First-principles data

Task: estimate the r2SCAN with spin–orbit coupling result for holes in orthorhombic ScB2C2 (space group Pbam) (remark: The undoped crystal's own electrons and holes change the coefficient by 10 μV/K or more up to 10²¹ per cm³ at 300 K, up to 10²¹ at 600 K and up to 10²¹ at 900 K, and the second set's often at heavier doping and lower temperature too. Those values, of which some even have their sign reversed, hang on the overlap, and on giving electrons and holes the same relaxation time. r2SCAN can close a real gap).
Answer: Seebeck coefficient at 900 K (doping 1e+18 per cm³) -7 μV/K, Seebeck coefficient at 900 K (doping 1e+19 per cm³) -7 μV/K, Seebeck coefficient at 900 K (doping 1e+20 per cm³) -7 μV/K and Seebeck coefficient at 900 K (doping 1e+21 per cm³) -9 μV/K

Task: estimate the r2SCAN with spin–orbit coupling result for electrons in monoclinic Li2Ti3O7 (space group P2_1/m).
Answer: Seebeck coefficient at 900 K (doping 1e+18 per cm³) -786 μV/K, Seebeck coefficient at 900 K (doping 1e+19 per cm³) -587 μV/K, Seebeck coefficient at 900 K (doping 1e+20 per cm³) -389 μV/K and Seebeck coefficient at 900 K (doping 1e+21 per cm³) -196 μV/K